Crystal, Symmetry, System, Method, Remark, Result
Ga3PAs2, "P3m1, #156", "[0001] axis strained by +1.5%, remaining dimensions unchanged", r²SCAN, -, mean distance to the closest neighbouring atom 2.417 Å; smallest first-neighbour distance of arsenic 2.441 Å; distance from As to its farthest first-shell neighbor 2.480 Å
Lu2ScO2, "I4/mmm, #139", at the lattice parameters of Lu2BiO2, r²SCAN, -, mean distance to the closest neighbouring atom 2.432 Å; average distance from the Sc site to its 20 nearest neighbors 3.686 Å
Sr2Cu6As5, "I4/mmm, #139", "(101) face, 8.2 Å thick", r²SCAN, -, mean distance to the closest neighbouring atom 2.501 Å; film thickness (nucleus to nucleus) 8.338 Å; shortest interatomic distance d_min 2.351 Å
GaBNSb, "Cmm2, #35", at the lattice parameters of GaBNAs, rVV10, -, mean distance to the closest neighbouring atom 1.673 Å; average distance from the Sb site to its 2 nearest neighbors 2.052 Å
Sc3CoRh2Pt6, C2/m, "-3.6% biaxial strain in the (001) plane, other dimensions held", r²SCAN, -, mean distance to the closest neighbouring atom 2.683 Å; smallest first-neighbour distance of rhodium 2.682 Å; distance from Rh to its farthest first-shell neighbor 2.804 Å
VCr2Mn3, "P4/mmm, #123", +2.25% shear deformation between [001] and [110], r²SCAN, -, mean distance to the closest neighbouring atom 2.405 Å; smallest first-neighbour distance of manganese 2.400 Å; distance from Mn to its farthest first-shell neighbor 2.482 Å
Cd4ZnS4Te, "R3m, #160", "(11-20) face, 4.1 Å thick", HSE06, -, mean distance to the closest neighbouring atom 2.433 Å; film thickness (nucleus to nucleus) 3.283 Å; shortest interatomic distance d_min 2.257 Å
W4MoGe3, "I4/mcm, #140", at the lattice parameters of Nb4MoGe3, r²SCAN, -, mean distance to the closest neighbouring atom 2.634 Å; average distance from the W site to its 15 nearest neighbors 3.023 Å
Na2Se5, "C2/m, #12", at the lattice parameters of Na2Te5, r²SCAN, -, mean distance to the closest neighbouring atom 2.644 Å; d_avg (Se site to first-shell neighbours) 3.145 Å
LaAlO3, "Imma, #74", at the lattice parameters of YAlO3, r²SCAN, -, mean distance to the closest neighbouring atom 1.988 Å; average distance from the La site to its 5 nearest neighbors 2.570 Å
CoMn3B2, "Fmm2, #42", at the lattice parameters of PdMn3B2, r²SCAN, -, mean distance to the closest neighbouring atom 2.270 Å; average distance from the Co site to its 15 nearest neighbors 2.654 Å
WMo3VC5, "Amm2, #38", "[001] axis strained by +2%, remaining dimensions unchanged", r²SCAN, -, mean distance to the closest neighbouring atom 2.187 Å; smallest first-neighbour distance of tungsten 2.193 Å; distance from W to its farthest first-shell neighbor 2.204 Å
CdHg2Mn2O5, "R3m, #160", at the lattice parameters of CdHg2Zn2O5, r²SCAN, -, mean distance to the closest neighbouring atom 2.052 Å; average distance from the Mn site to its 4 nearest neighbors 1.995 Å
Sn4S4SeTe3, "P3m1, #156", "(0001)-plane biaxial strain: +2%, cell clamped out of plane", r2SCAN+D3(BJ), -, mean distance to the closest neighbouring atom 2.731 Å; smallest first-neighbour distance of tin 2.640 Å; distance from Sn to its farthest first-shell neighbor 2.900 Å
CrPd2Rh, P4/mmm, on the lattice of CrNi2Rh, r²SCAN, -, mean distance to the closest neighbouring atom 2.558 Å; average distance from the Pd site to its 12 nearest neighbors 2.569 Å
Ti2N2Se, "P6_3/mmc, #194", at the lattice parameters of Hf2N2Se, r²SCAN, -, mean distance to the closest neighbouring atom 2.189 Å; average distance from the Ti site to its 4 nearest neighbors 2.080 Å
Y2C3N6, C2/m, "+2.4% biaxial strain in the (001) plane, other dimensions held", r²SCAN, -, mean distance to the closest neighbouring atom 1.433 Å; smallest first-neighbour distance of carbon 1.215 Å; distance from C to its farthest first-shell neighbor 1.245 Å
RuO4, "C2/c, #15", -, r2SCAN+D3(BJ), doubtful, mean distance to the closest neighbouring atom 1.688 Å; smallest first-neighbour distance of oxygen 1.688 Å; distance from O to its farthest first-shell neighbor 1.689 Å
CdSnZn2Te4, "I-4, #82", "(001)-plane biaxial strain: +1.5%, cell clamped out of plane", HSE06, -, mean distance to the closest neighbouring atom 2.774 Å; smallest first-neighbour distance of cadmium 2.901 Å; distance from Cd to its farthest first-shell neighbor 2.901 Å
Hg3Zn2Se2Te3, "Cm, #8", "(010) face, 8.7 Å thick", r²SCAN, -, mean distance to the closest neighbouring atom 2.561 Å; film thickness (nucleus to nucleus) 7.361 Å; shortest interatomic distance d_min 2.395 Å
Sc3As2Se, P-3m1, on the lattice of Sc3As2S, r²SCAN, -, mean distance to the closest neighbouring atom 2.673 Å; average distance from the Se site to its 6 nearest neighbors 2.760 Å
Zr2CSi, "Pmn2_1, #31", "(100) face, 9.6 Å thick", PBEsol, -, mean distance to the closest neighbouring atom 2.207 Å; film thickness (nucleus to nucleus) 8.040 Å; shortest interatomic distance d_min 1.964 Å
Co5PtCu, "I4mm, #107", +0.75% shear deformation between [110] and [001], PBEsol, -, mean distance to the closest neighbouring atom 2.446 Å; smallest first-neighbour distance of platinum 2.577 Å; distance from Pt to its farthest first-shell neighbor 2.659 Å
Nb4Mo3Cr, "P4/mmm, #123", "(110) face, 9.0 Å thick", PBEsol, -, mean distance to the closest neighbouring atom 2.644 Å; film thickness (nucleus to nucleus) 6.663 Å; shortest interatomic distance d_min 2.507 Å
Zr6GeSb2, "P-62m, #189", "(10-10) face, 13.0 Å thick", r²SCAN, -, mean distance to the closest neighbouring atom 2.834 Å; film thickness (nucleus to nucleus) 11.22 Å; shortest interatomic distance d_min 2.714 Å
AtCl3, "Cmc2_1, #36", +1.8% shear deformation between [100] and [001], r2SCAN+D3(BJ), -, mean distance to the closest neighbouring atom 2.534 Å; smallest first-neighbour distance of astatine 2.459 Å; distance from At to its farthest first-shell neighbor 2.772 Å
Cu2In2Sb, "C2/m, #12", "(100) face, 17.2 Å thick", PBEsol, -, mean distance to the closest neighbouring atom 2.592 Å; film thickness (nucleus to nucleus) 15.61 Å; shortest interatomic distance d_min 2.388 Å
MgScAuPt, "P4mm, #99", at the lattice parameters of MgScIrPt, r²SCAN, -, mean distance to the closest neighbouring atom 2.729 Å; average distance from the Au site to its 14 nearest neighbors 2.954 Å
CaCoIn2, "Cmcm, #63", at the lattice parameters of CaIrIn2, r²SCAN, -, mean distance to the closest neighbouring atom 2.780 Å; average distance from the Co site to its 9 nearest neighbors 2.855 Å
trigonal AgC2N3, -, +6.75% shear deformation between [0001] and [11-20], r²SCAN, -, mean distance to the closest neighbouring atom 1.334 Å; smallest first-neighbour distance of silver 2.047 Å; distance from Ag to its farthest first-shell neighbor 2.060 Å
Ru3Ga, "Pm-3m, #221", at the lattice parameters of Fe3Ga, r²SCAN, -, mean distance to the closest neighbouring atom 2.574 Å; average distance from the Ru site to its 12 nearest neighbors 2.574 Å
SrRu2S4O2, C2, "+2% biaxial strain in the (001) plane, other dimensions held", r²SCAN, -, mean distance to the closest neighbouring atom 2.175 Å; smallest first-neighbour distance of strontium 2.503 Å; distance from Sr to its farthest first-shell neighbor 2.503 Å